Simulation summary

At the PBEsol+DMFT level, Ta2MoPt in P4/mmm, No. 123 shows a largest long-lived d-shell local moment in the paramagnetic state of 0.044 μB, a highest instantaneous on-site magnetic moment of the d electrons of 1.666 μB and a quasiparticle mass renormalization of 1.011.
According to PBEsol+DMFT, L12 Fe3Pt in Pm-3m, No. 221 (biaxially strained by +0.5% in the (111) plane) has a largest long-lived d-shell local moment in the paramagnetic state of 2.221 μB and a highest instantaneous on-site magnetic moment of the d electrons of 2.614 μB.
According to PBEsol+DMFT, a neutral Cr vacancy in TaMo2CrN2 in P4mm (24-atom cell) has a largest long-lived d-shell local moment in the paramagnetic state of 2.567 μB and a highest instantaneous on-site magnetic moment of the d electrons of 2.996 μB.
According to PBEsol+DMFT, tetragonal rutile VO2 has a largest long-lived d-shell local moment in the paramagnetic state of 0.613 μB, a highest instantaneous on-site magnetic moment of the d electrons of 1.570 μB and a quasiparticle mass renormalization of 1.941.
At the PBEsol+DMFT level, C10H12Br2CuN4O2 in P-1, No. 2 shows a largest long-lived d-shell local moment in the paramagnetic state of 0.121 μB and a highest instantaneous on-site magnetic moment of the d electrons of 0.434 μB.
At the PBEsol+DMFT level, S_Se (site 4 of 5) in Hf3V2Se10 in P-1, No. 2 (substitution level 1/20) shows a largest long-lived d-shell local moment in the paramagnetic state of 1.344 μB and a highest instantaneous on-site magnetic moment of the d electrons of 2.119 μB.
According to PBEsol+DMFT, Pb2FeNbO6 in Fm-3m, No. 225 (uniaxial [110] strain of +1.6%) (remark: not the ground state) has a largest long-lived d-shell local moment in the paramagnetic state of 4.682 μB and a highest instantaneous on-site magnetic moment of the d electrons of 4.712 μB.
At the PBEsol+DMFT level, LuVNO in P4/mmm, No. 123 (+4.5% biaxial strain in (001), no Poisson relaxation) shows a largest long-lived d-shell local moment in the paramagnetic state of 2.849 μB and a highest instantaneous on-site magnetic moment of the d electrons of 2.944 μB.
According to PBEsol+DMFT, NiTaF6 in Fm-3m, No. 225 has a largest long-lived d-shell local moment in the paramagnetic state of 1.956 μB and a highest instantaneous on-site magnetic moment of the d electrons of 1.971 μB.
According to PBEsol+DMFT, MgCo2In in P4/mmm has a largest long-lived d-shell local moment in the paramagnetic state of 0.298 μB, a highest instantaneous on-site magnetic moment of the d electrons of 1.376 μB and a quasiparticle mass renormalization of 1.729.
According to PBEsol+DMFT, RhIn2 in Fm-3m has a largest long-lived d-shell local moment in the paramagnetic state of 0.035 μB, a highest instantaneous on-site magnetic moment of the d electrons of 1.109 μB and a quasiparticle mass renormalization of 1.056.
According to PBEsol+DMFT, MoPd5 in P-62m, No. 189 has a largest long-lived d-shell local moment in the paramagnetic state of 0.406 μB, a highest instantaneous on-site magnetic moment of the d electrons of 1.916 μB and a quasiparticle mass renormalization of 1.196.
According to PBEsol+DMFT, Sr2MnCu3As4 in P-4m2, No. 115 (remark: not the ground state) has a largest long-lived d-shell local moment in the paramagnetic state of 3.648 μB and a highest instantaneous on-site magnetic moment of the d electrons of 3.756 μB.
According to PBEsol+DMFT, PdNi5Se8 in I-4m2 has a largest long-lived d-shell local moment in the paramagnetic state of 0.124 μB and a highest instantaneous on-site magnetic moment of the d electrons of 1.090 μB.
According to PBEsol+DMFT, NiVO3 in R-3 has a largest long-lived d-shell local moment in the paramagnetic state of 1.808 μB and a highest instantaneous on-site magnetic moment of the d electrons of 1.874 μB.
At the PBEsol+DMFT level, HfIrFeB2 in I-4m2 shows a largest long-lived d-shell local moment in the paramagnetic state of 0.462 μB, a highest instantaneous on-site magnetic moment of the d electrons of 1.795 μB and a quasiparticle mass renormalization of 1.376.
According to PBEsol+DMFT, ZrNbGe2Sb2 in P4mm, No. 99 has a largest long-lived d-shell local moment in the paramagnetic state of 0.000 μB, a highest instantaneous on-site magnetic moment of the d electrons of 1.732 μB and a quasiparticle mass renormalization of 1.038.
At the PBEsol+DMFT level, HfRh2Cu in P4/mmm, No. 123 shows a largest long-lived d-shell local moment in the paramagnetic state of 0.100 μB, a highest instantaneous on-site magnetic moment of the d electrons of 1.183 μB and a quasiparticle mass renormalization of 1.118.
At the PBEsol+DMFT level, VS in Pnma (-0.8% biaxial strain in the (010) plane) shows a largest long-lived d-shell local moment in the paramagnetic state of 0.443 μB, a highest instantaneous on-site magnetic moment of the d electrons of 1.900 μB and a quasiparticle mass renormalization of 1.532.
At the PBEsol+DMFT level, CoAs2O6 in P-31m, No. 162 (remark: not the ground state) shows a largest long-lived d-shell local moment in the paramagnetic state of 2.896 μB and a highest instantaneous on-site magnetic moment of the d electrons of 2.916 μB.
According to PBEsol+DMFT, V_Rh^0 (site 1 of 2) in Rh3Ni in I4/mmm, No. 139 (calculated in a cell of 32 atoms) has a largest long-lived d-shell local moment in the paramagnetic state of 0.359 μB and a highest instantaneous on-site magnetic moment of the d electrons of 1.309 μB.
At the PBEsol+DMFT level, Hf2Fe7 in C2/m, No. 12 shows a largest long-lived d-shell local moment in the paramagnetic state of 1.522 μB, a highest instantaneous on-site magnetic moment of the d electrons of 2.252 μB and a quasiparticle mass renormalization of 2.949.
At the PBEsol+DMFT level, V2Ir3Zn in P4/mmm, No. 123 shows a largest long-lived d-shell local moment in the paramagnetic state of 0.344 μB, a highest instantaneous on-site magnetic moment of the d electrons of 1.837 μB and a quasiparticle mass renormalization of 1.268.
According to PBEsol+DMFT, V2Cr2Al5 in Immm, No. 71 (biaxially strained by +2% in the (001) plane) has a largest long-lived d-shell local moment in the paramagnetic state of 1.307 μB, a highest instantaneous on-site magnetic moment of the d electrons of 2.422 μB and a quasiparticle mass renormalization of 2.072.
According to PBEsol+DMFT, the (100) surface of Mn2ZrGe2 in I4/mmm, No. 139 (3.8 Å thick film) has a largest long-lived d-shell local moment in the paramagnetic state of 3.670 μB and a highest instantaneous on-site magnetic moment of the d electrons of 3.789 μB.
At the PBEsol+DMFT level, the (10-10) surface of Mn2Fe3Al4 in P-3m1, No. 164 (7.1 Å thick film) shows a largest long-lived d-shell local moment in the paramagnetic state of 3.608 μB and a highest instantaneous on-site magnetic moment of the d electrons of 3.727 μB.
According to PBEsol+DMFT, Cr_Cu in stannite Cu2CdSnSe4 in I-42m, No. 121 (substitution level 1/10) has a largest long-lived d-shell local moment in the paramagnetic state of 4.714 μB and a highest instantaneous on-site magnetic moment of the d electrons of 4.745 μB.
At the PBEsol+DMFT level, CrPd9Au2 in I4/mmm (I4/mmm order with 67% unlike pairs) shows a largest long-lived d-shell local moment in the paramagnetic state of 4.368 μB and a highest instantaneous on-site magnetic moment of the d electrons of 4.447 μB.
According to PBEsol+DMFT, Hf2Co6B in Fm-3m, No. 225 has a largest long-lived d-shell local moment in the paramagnetic state of 0.238 μB, a highest instantaneous on-site magnetic moment of the d electrons of 1.416 μB and a quasiparticle mass renormalization of 1.524.
According to PBEsol+DMFT, CuZnS2O8 in C2/m (+2.25% biaxial strain in the (001) plane) has a largest long-lived d-shell local moment in the paramagnetic state of 0.965 μB and a highest instantaneous on-site magnetic moment of the d electrons of 0.988 μB.
According to PBEsol+DMFT, Nb4W3Mo2 in P-3m1, No. 164 has a largest long-lived d-shell local moment in the paramagnetic state of 0.072 μB, a highest instantaneous on-site magnetic moment of the d electrons of 1.736 μB and a quasiparticle mass renormalization of 1.053.
According to PBEsol+DMFT, Ti5WRu4 in P4/mmm (at 8 GPa) has a largest long-lived d-shell local moment in the paramagnetic state of 0.066 μB, a highest instantaneous on-site magnetic moment of the d electrons of 1.580 μB and a quasiparticle mass renormalization of 1.086.